| compound | space group | functional | result |
|---|---|---|---|
| Y2ScAg2 | P4/mbm | r2SCAN | 4d orbital population per Y atom (occupied states) 2.2; centre of gravity of the occupied Y 4d states with respect to the Fermi energy -1.63 eV; 3d orbital population per Sc atom (occupied states) 1.6; centre of gravity of the occupied Sc 3d states with respect to the Fermi energy -0.86 eV; 4d orbital population per Ag atom (occupied states) 9.7; centre of gravity of the occupied Ag 4d states with respect to the Fermi energy -5.39 eV |
| Sc6P3SeS2 | C2/m | r2SCAN | 3d orbital population per Sc atom (occupied states) 1.9; centre of gravity of the occupied Sc 3d states with respect to the Fermi energy -3.46 eV; 3p orbital population per P atom (occupied states) 4.1; centre of gravity of the occupied P 3p states with respect to the Fermi energy -3.57 eV; 4p orbital population per Se atom (occupied states) 4.8; centre of gravity of the occupied Se 4p states with respect to the Fermi energy -4.81 eV |
| Cr5S4 | I4/m | r2SCAN | 3d orbital population per Cr atom (occupied states) 5.0; centre of gravity of the occupied Cr 3d states with respect to the Fermi energy -2.52 eV; 3p orbital population per S atom (occupied states) 4.7; centre of gravity of the occupied S 3p states with respect to the Fermi energy -5.27 eV |
| Ca2Zn5Al | Cmcm | r2SCAN | 3d orbital population per Zn atom (occupied states) 10; centre of gravity of the occupied Zn 3d states with respect to the Fermi energy -7.42 eV; 3p orbital population per Al atom (occupied states) 3.3; centre of gravity of the occupied Al 3p states with respect to the Fermi energy -1.85 eV |